Computed values

According to DFT-LDA, TaCo2Al (Fm-3m) has a net moment per formula unit of 1.59 μB.
According to r2SCAN meta-GGA, Cu2F6Na (#12) (remark: the magnetic order is undecided) has a magnetic moment of 3.00 μB/formula unit.
At the DFT (PBEsol) level, YFe2Si2 (I4/mmm) shows a net moment per formula unit of 0.00 μB.
According to r²SCAN+U, La2Ni2O5 (C2/c) has a net magnetic moment of 0.00 μB per formula unit.
According to r2SCAN meta-GGA, V5CrPd2 (P-4m2) (remark: doubtful) has a total magnetization of 0.09 μB per formula unit.
According to LAK, MoNiO6Pb2 (#225) (remark: other calculations of this phase find no net moment) has a total magnetic moment of 2.0 μB per formula unit.
At the PBE+U level, AgCoLa4O8 (#65) shows a net magnetic moment of 0.00 μB per formula unit.
According to r2SCAN meta-GGA, Ge2Te3 (#1) has a total spin moment of 0.00 μB per formula unit.
According to r2SCAN meta-GGA, Co3Ni4Zr2 (#69) has a total spin moment per formula unit of 4.40 μB.
At the r²SCANh level, S4SiZn2 (#111) shows a total magnetic moment per formula unit of 0.00 μB.
At the r2SCAN meta-GGA level, Al3Ga4I16Tl (#1) shows a net moment of 0.00 μB/formula unit.
At the DFT (PBE) level, beta-BaCu4S3 shows a magnetic moment per formula unit of 0.00 μB.
According to r2SCAN meta-GGA, γ-silver sulfide iodide has a net moment per formula unit of 0.00 μB.
At the rMGGAC level, FeNi2Ge (Fm-3m) (remark: other calculations of this phase find no net moment) shows a total spin moment of 3.92 μB per formula unit.
At the revTPSS level, Fe3W (#221) (remark: another spin order may be lower) shows a magnetic moment of 2.35 μB per formula unit.
According to r2SCAN meta-GGA, Co2Fe5Ni5 (#12) (remark: another spin order may be lower) has a total magnetic moment of 21.41 μB per formula unit.
According to LDA (VWN), MnNbO4 (#65) (remark: not the ground state) has a net moment of 3.99 μB/formula unit.
According to DFT-LDA, CsK3NiO4 (#8) (remark: another spin order may be lower) has a magnetic moment per formula unit of 2.00 μB.
According to r²SCANh, Ba2Li3N4Nb (#15) has a net magnetic moment of 0.00 μB/formula unit.
At the PBE+U level, F6LiMn2 (#150) shows a net magnetic moment of 9.0 μB/formula unit.
At the r²SCAN+rVV10 level, Bi2SbTe3 (#164) shows a net moment of 0.00 μB/formula unit.
At the r²SCAN+rVV10 level, Li31ZnO(CN2)15(OH) (Cm) shows a magnetic moment of 0.00 μB/formula unit.
According to r2SCAN meta-GGA, Bi2CuO6Pt (#146) (remark: another spin order may be lower) has a magnetic moment of 1.0 μB per formula unit.
According to DFT (PBE), V2Be (I4/mmm) has a total magnetization of 0.00 μB per formula unit.
According to r2SCAN meta-GGA, BaTi2O5 (barium dititanate) (#5) has a total magnetic moment of 0.00 μB/formula unit.
According to OFR2, C-type erbium disilicate (remark: other calculations of this phase find no net moment) has a total magnetic moment per formula unit of 6.00 μB.
According to r²SCAN+D4, AuBe5-type Ni5Zr has a net magnetic moment of 1.54 μB per formula unit.
At the r2SCAN meta-GGA level, CdInSnY (#47) shows a net magnetic moment of 0.00 μB per formula unit.
According to r2SCAN meta-GGA, AuMnS2 (#187) (remark: the magnetic order is undecided) has a net moment of 0.00 μB/formula unit.
At the r2SCAN meta-GGA level, Ba2Ga2O5 (#74) shows a magnetic moment of 0.00 μB/formula unit.
According to r2SCAN meta-GGA, AlCaNbO5 (#9) has a total spin moment of 0.00 μB per formula unit.
According to DFT (PBE), Au2FeO4Sc (#164) (remark: not the ground state) has a magnetic moment per formula unit of 4.88 μB.